{"formula": "YCoC", "sg": "P42/mmc", "xc": "r2SCAN, quasi-harmonic to first order", "mean linear thermal expansion at 300 K by r2SCAN [10⁻⁶/K]": 5.4, "mean linear thermal expansion from 300 to 1000 K by r2SCAN [10⁻⁶/K]": 6.6, "mean Grüneisen parameter at 300 K by r2SCAN": 0.97, "thermal pressure coefficient at 300 K by r2SCAN [MPa/K]": 2.13}
{"formula": "NdRh₃Si₂", "sg": "Imma", "xc": "r2SCAN", "mean Bader charge (Nd) [e]": 1.64, "mean Bader charge (Rh) [e]": -0.91, "mean Bader charge (Si) [e]": 0.54}
{"formula": "Mg3Ni4Ge4", "sg": "Immm", "xc": "r2SCAN", "permittivity at 633 nm (ε1)": -0.14, "permittivity at 633 nm (ε2)": 19}
{"formula": "SrMn₃O(PO₄)₃", "sg": "P2₁/m", "xc": "HSE06", "sizes of the largest moments within atomic spheres (Mn) [μB]": 3.38}
{"formula": "Cu₂ZnMn(AsO₄)₂", "sg": "Pmma", "xc": "r2SCAN+U", "bulk modulus [GPa]": 129}
{"formula": "La₃AsS₃", "sg": "P2₁/m", "case": "under uniaxial strain of +0.8% in the [001] direction", "xc": "HSE06", "calculated smallest direct gap [eV]": 0.826, "energy relative to the unstrained cell [meV/atom]": 0.434, "uniaxial stress, positive in tension [GPa]": 0.599}
{"formula": "RbK2Mn2F7", "sg": "I4/mmm", "xc": "HSE06", "sizes of the largest moments within atomic spheres (Mn) [μB]": 4.23}
{"formula": "tetragonal YNbO4", "sg": "I41/a", "case": "Y vacancy", "xc": "r2SCAN with HSE06 band edges", "remark": "further charges may be stable", "unpaired electrons (charge +2)": 1, "unpaired electrons (charge +1)": 0.00, "unpaired electrons (charge -1)": 0.00, "unpaired electrons (charge -2)": 1, "unpaired electrons (charge -3)": 0.00}